Simulation summary

orthorhombic Pd5Si (Cmcm); DFT-r2SCAN; closest Pd–Si contact distance 2.45 Å; nearest-neighbour Pd–Pd distance 2.64 Å
orthorhombic MgCrB14 (Imma); DFT-r2SCAN; ΔHf -0.10 eV per atom